According to PBE, Ba4 Hf1 O12 Ti2 Zr1 [Amm2] (-1% biaxial strain in the (100) plane) has a maximum first-shell Zr–neighbour separation r_max of 2.148 Å and an ε_zz (z normal to the (100) plane) of 0.630 %.